Q: What does DD-r2SCANH with spin-orbit coupling give for AgCd2AlS4 in #121?
A: The excess of the least direct gap over the band gap by DD-r2SCANH is 0.04 eV.

Q: What does DD-r2SCANH give for PrZnSbO in #129 (remark: 4f levels left out)?
A: The excess of the least direct gap over the band gap by DD-r2SCANH is 0.00 eV.

Task: estimate the DD-r2SCANH with spin-orbit coupling result for chalcopyrite CdGeP2.
Answer: excess of the least direct gap over the band gap by DD-r2SCANH 0.00 eV

Task: estimate the DD-r2SCANH with spin-orbit coupling result for Zn2GeTe4 in #121.
Answer: excess of the least direct gap over the band gap by DD-r2SCANH 0.46 eV

Task: estimate the DD-r2SCANH result for Li2Mg5S6 in #137.
Answer: excess of the least direct gap over the band gap by DD-r2SCANH 0.00 eV

Q: What does DD-r2SCANH with spin-orbit coupling give for BaO3 in #41?
A: The excess of the least direct gap over the band gap by DD-r2SCANH is 0.00 eV.

Task: estimate the DD-r2SCANH result for scheelite-type ScVO4.
Answer: excess of the least direct gap over the band gap by DD-r2SCANH 0.00 eV

Q: What does DD-r2SCANH with spin-orbit coupling give for ilmenite-type CaSnO3?
A: The excess of the least direct gap over the band gap by DD-r2SCANH is 0.27 eV.

Task: estimate the DD-r2SCANH with spin-orbit coupling result for Nb3SeI3Cl4 in #156.
Answer: excess of the least direct gap over the band gap by DD-r2SCANH 0.05 eV